1. ordered Bi2Te1.5S1.5 [Cm]: optB86b-vdW volume 30.4 Å³ per atom
2. B2 VRu [Pm-3m], Mn substituting for V, 25% Mn: DFT-r2SCAN (remark: doubtful: the cells may be in different spin or electronic states, so their differences needn't come from the stated change) lattice constant a 2.993 Å, mean distance from the doped site to its 8 nearest neighbours 2.592 Å, change in volume per atom 0.682 %
3. SnSe7 [P-3m1]: r²SCAN+rVV10 volume 24.8 Å³ per atom
4. lithium chromite (LiCrO2) [Cmcm]: DFT-r2SCAN net magnetic moment 0.00 μB per atom
5. Ni3Ag2IrCu9 [Cm]: DFT-HSE06 density of states within about 0.4 eV of the Fermi level 0.272 states/eV per atom, spin polarisation near the Fermi level -7.66 %, largest spin moment on one atom 0.928 μB
6. Mg4InSbTe4 [Cm]: DFT-HSE06 theoretical least direct gap 2.28 eV, density 4.10 g/cm³, energy above competing phases 48 meV/atom
7. ML InSe contacted by Pd(100): r²SCAN+rVV10 with HSE06 band edges (remark: this method failed a lab check: a barrier's change between two contacts, against spectra) electron barrier 0.627 eV, hole barrier 1.785 eV
8. PbSb2Te4 [R-3m]: r²SCAN+SOC (remark: The undoped crystal's own electrons and holes change the coefficient by 10 μV/K or more up to 10¹⁸ per cm³ at 300 K, up to 10¹⁹ at 600 K and up to 10²⁰ at 900 K, and the second set's often at heavier doping and lower temperature too. Those values hang on the gap, and on giving electrons and holes the same relaxation time. r2SCAN usually makes a gap too narrow. HSE06 gives these bands a gap of 0.12 eV) undoped Seebeck coefficient (300 K) -24 μV/K, undoped Seebeck coefficient (600 K) 8 μV/K, undoped Seebeck coefficient (900 K) 11 μV/K
9. arsenopyrite-type FeAsTe, at 300 K: DFT-r2SCAN median free path (heat carriers) 94 nm, median speed (heat carriers) 3.0 km/s, median lifetime (heat carriers) 29 ps
10. Ba3SnTeS4 [Cmcm]: r²SCAN+rVV10 electron density of states mass 0.59 m_e, effective density of conduction states at 300 K 1.1e+19 per cm³, distance to the next conduction band 0.20 eV, hole mass 1.2 m_e, hole density of states mass 3.5 m_e, effective density of valence states at 300 K 1.6e+20 per cm³
11. K2NaTa3O9 [P-3m1], -1.6% biaxial strain in the (0001) plane: MVS theoretical band gap 2.93 eV
12. Ga3AlSb4 [P-43m], holes: r²SCAN+SOC (remark: The undoped crystal's own electrons and holes change the coefficient by 10 μV/K or more up to 10¹⁸ per cm³ at 600 K and up to 10¹⁹ at 900 K, and the second set's often at heavier doping and lower temperature too. Those values, of which some even have their sign reversed, hang on the gap, and on giving electrons and holes the same relaxation time. r2SCAN usually makes a gap too narrow. HSE06 gives these bands a gap of 0.83 eV) Seebeck coefficient at 300 K (doping 1e+18 per cm³) 395 μV/K, Seebeck coefficient at 300 K (doping 1e+19 per cm³) 207 μV/K, Seebeck coefficient at 300 K (doping 1e+20 per cm³) 71 μV/K
13. Zr3NiO [Cmcm], -3% biaxial strain in the (001) plane: DFT-r2SCAN volume 15.4 Å³ per atom
14. La4RhPS2 [P2/m]: r²SCAN+rVV10 states at the Fermi level per eV per atom of its element (La 5d) 1.13, states at the Fermi level per eV per atom of its element (La 4f) 0.10, states at the Fermi level per eV per atom of its element (Rh 4d) 0.43, states at the Fermi level per eV per atom of its element (P 3p) 0.10, states at the Fermi level per eV per atom of its element (S 3p) 0.046
15. Cs2Y2UTe6 [C2/m]: r²SCAN+rVV10 formation energy -1.48 eV per atom
16. barium zinc oxysulfide (BaZnOS) [Pca21], (100) facet, 9.4 Å film: DFT-PBEsol surface energy 0.42 J/m²
17. Na2MnZr2S6 [C2/m]: r²SCAN+SOC magnetic anisotropy constant 0.016 MJ/m³, magnetic anisotropy energy 0.024 meV per magnetic atom
18. Mg3ZnO4 [I4/mmm]: rigid-ion Morse (force field) volume 9.4 Å³ per atom
19. CaAg2SiTe4 [I-42m], conduction electrons: HSE06+SOC Seebeck coefficient at 900 K (doping 1e+18 per cm³) -647 μV/K, Seebeck coefficient at 900 K (doping 1e+19 per cm³) -450 μV/K, Seebeck coefficient at 900 K (doping 1e+20 per cm³) -263 μV/K, Seebeck coefficient at 900 K (doping 1e+21 per cm³) -107 μV/K
20. Na3MoO4F [Pnma]: DFT-r2SCAN theoretical least direct gap 5.09 eV
21. BTe [R-3m], electrons: r²SCAN+SOC highest power factor over relaxation time (300 K) 39 ×10¹⁰ W/(m K² s), highest power factor over relaxation time (600 K) 91 ×10¹⁰ W/(m K² s), highest power factor over relaxation time (900 K) 150 ×10¹⁰ W/(m K² s)
22. chalcopyrite CuAlSe2 [I-42d]: revPBE formation energy -0.59 eV per atom
23. C11H12ClN3S2 [P-1]: DFT-r2SCAN r2SCAN gap without the coupling 2.68 eV
24. monoclinic ZrO2 [P21/c], Si on Zr's site next to Y on Zr's site: DFT-HSE06 (remark: the host may rearrange around Si_Zr–Y_Zr(+1)) net spin moment (charge +1) 2 μB
25. WNi5Cu2 [I4/mmm]: DFT-r2SCAN shear modulus 89.4 GPa, Young's modulus 236 GPa, Poisson ratio 0.32, density 11.1 g/cm³, hydrostatic bulk modulus 221 GPa, universal anisotropy index 0.90
26. RbSbTeO6 [Imma]: DFT-r2SCAN density 5.42 g/cm³, energy above competing phases -87 meV/atom, cohesive energy 4.03 eV/atom
27. YNiGa3 [I-4m2]: DFT-r2SCAN permittivity at 633 nm (ε1) 4.4, permittivity at 633 nm (ε2) 15
28. CaIn2Sb2 [R-3m]: r²SCAN+rVV10 states at the Fermi level 0.037 per eV per atom
29. FeNi4Pd [C2/m]: DFT-r2SCAN elastic constant (C11) 322 GPa, elastic constant (C12) 169 GPa, elastic constant (C13) 126 GPa, elastic constant (C22) 270 GPa, elastic constant (C23) 171 GPa, elastic constant (C33) 313 GPa
30. Ag3UI2Br6 [C2/m]: r²SCAN+U formation energy -0.85 eV per atom
31. NaAg3HfS4 [P-43m]: MACE-MPA-0 (machine-learned potential) lowest optical phonon at the zone centre (negative if imaginary) 36.81 cm⁻¹
32. Fe14CoSi [Cmmm]: DFT-r2SCAN bulk modulus 177 GPa